DFT results

r²SCAN+rVV10 run on PtTe3 (P-3m1, trigonal) finished: cell volume (Z = 3) = 318.5 Å³, volume per atom = 26.54 Å³